* Y4CuZn intermetallic (P4/mmm, No. 123): DFT-r2SCAN bulk modulus 55 GPa